DFT results

TiNbMoRu [F-43m, no. 216] by GGA-PBE → energy of formation -0.35 eV/atom
Sr₂P₂Se₆ [P2₁/c, no. 14] by r2SCAN+rVV10 → energy of formation -1.14 eV/atom
CrOF [Pmn2₁, no. 31] by r2SCAN+rVV10 → energy of formation -2.73 eV/atom
LuCCl [C2/m, no. 12] by r²SCAN → energy of formation -1.43 eV/atom
LaSnTe [I4/mmm] by GGA-PBE → energy of formation -1.08 eV/atom
Al₄P₃As [R3m, no. 160] by r²SCAN → energy of formation -0.71 eV/atom
LiZrNi₂ [Fm-3m, no. 225] by r²SCAN → energy of formation -0.16 eV/atom
NbS2Cl2 [P-1] by r2SCAN+D4 → energy of formation -1.28 eV/atom